Simulation summary

1. CaCrF4 [I4/mcm]: DFT (r2SCAN) ΔH_f -3.5 eV/atom
2. tetragonal AsMgNa [#129]: r2SCAN+rVV10 density 2.99 g/cm^3, energy above the lowest-energy combination of other phases -96 meV/atom, cohesion energy 2.79 eV/atom
3. rhombohedral Al₈Ca₂Co₃Zn₆ [#166]: DFT (r2SCAN) net magnetization 0.0 Bohr magnetons per atom
4. YMg2Ru2 [I4/mmm], wavelength: 633, thickness: 10: DFT-PBEsol mean absorption cross section per unit volume of a small sphere in water at wavelengths from 700 to 1350 nm 5.0 μm² per μm³, mean interband contribution to Im ε between 800 and 2500 nm 39.8